{"compound": "beta-Y2Si2O7", "space_group": "C2/m, #12", "method": "CHGNet 0.3.0 (machine-learned potential)", "cell volume (Z = 2) [Å³]": 295.5}
{"compound": "KSnCl3", "space_group": "P213", "method": "r2SCAN+rVV10", "unit cell volume [Å³]": 666.6, "number of atoms in the cell": 20}
{"compound": "Fe3CoPdCu", "space_group": "P3m1", "method": "LDA", "cell volume V (6 atoms) [Å³]": 68.33, "volume per atom [Å³]": 11.39}
{"compound": "SnW12Mo11O48", "space_group": "Cmmm, #65", "method": "r2SCAN+U", "unit-cell volume [Å³]": 1698, "number of atoms in the cell": 144, "volume per atom [Å³]": 11.79}
{"compound": "La2Cd4Zn2GaSn", "space_group": "C222", "method": "r²SCAN", "unit-cell volume [Å³]": 474.4, "number of formula units Z": 2}
{"compound": "CaY2Ag2Au", "space_group": "I4mm, #107", "method": "r²SCAN", "volume of the unit cell [Å³]": 572.7, "number of formula units Z": 4}
{"compound": "LaSnS3", "space_group": "Pnma, #62", "method": "r²SCAN", "volume of the unit cell [Å³]": 455.4, "number of atoms in the cell": 20}
{"compound": "rock-salt TiN", "space_group": "Fm-3m, #225", "method": "PBE", "unit-cell volume (Z = 4) [Å³]": 76.99}
{"compound": "Ce4NiOS6", "space_group": "P63mc", "method": "r²SCAN", "unit cell volume (24 atoms) [Å³]": 500.4}
{"compound": "YFeAl", "space_group": "Amm2", "method": "PBE", "unit cell volume [Å³]": 435.4, "number of formula units Z": 8}
{"compound": "SrCa3Bi6", "space_group": "C2", "method": "MACE-MPA-0 (machine-learned potential)", "unit cell volume [Å³]": 690.3, "number of formula units Z": 2, "volume per atom [Å³]": 34.51}
{"compound": "InBi2Cl", "space_group": "R3m, #160", "method": "r²SCAN", "unit cell volume (hexagonal axes) [Å³]": 418.9, "number of atoms in the cell": 12, "volume per atom [Å³]": 34.91}
{"compound": "Pd4SnSb", "space_group": "P4mm, #99", "method": "LDA", "unit cell volume [Å³]": 101.9, "number of atoms in the cell": 6}
{"compound": "YbMnSi", "space_group": "P4/nmm, #129", "method": "r²SCAN", "unit cell volume [Å³]": 116.9, "number of formula units Z": 2, "volume per atom [Å³]": 19.48}
{"compound": "CaMgFe6O10", "space_group": "Amm2, #38", "method": "PET-OMat-S (machine-learned potential)", "volume of the unit cell (36 atoms) [Å³]": 386.4, "volume per atom [Å³]": 10.73}
{"compound": "HfSeTe", "space_group": "P-3m1, #164", "method": "HSE06+D3(BJ)", "unit cell volume [Å³]": 155.3, "number of atoms in the cell": 6, "volume per atom [Å³]": 25.89}
{"compound": "Pd4NiCuSn2", "space_group": "Pmmm, #47", "method": "HISS", "unit cell volume [Å³]": 120.2, "number of atoms in the cell": 8}
{"compound": "Ta2O3F3", "space_group": "R-3m", "method": "r²SCAN", "conventional cell volume (hexagonal axes) [Å³]": 373.2, "number of atoms in the cell": 24}
{"compound": "pyrite-type MnSe2", "method": "vdW-DF2", "volume of the conventional unit cell [Å³]": 286.0, "number of atoms in the cell": 12}
{"compound": "HfZrMoGa", "space_group": "P4mm, #99", "method": "LDA", "volume of the unit cell [Å³]": 70.07, "number of atoms in the cell": 4}
{"compound": "AgPbSeBr", "space_group": "P4/nmm, #129", "method": "r2SCAN+rVV10", "unit cell volume (Z = 2) [Å³]": 299.9}
{"compound": "MgYPdAg", "space_group": "F-43m, #216", "method": "r²SCAN", "cell volume (Z = 4) [Å³]": 320.0, "volume per atom [Å³]": 20.00}
{"compound": "ilmenite-type ZnTiO3", "method": "r2SCAN+U", "cell volume (hexagonal axes, Z = 6) [Å³]": 309.9, "volume per atom [Å³]": 10.33}
{"compound": "MgFe2O4", "space_group": "R3m, #160", "method": "PBE", "cell volume (hexagonal axes) [Å³]": 453.6, "number of formula units Z": 6}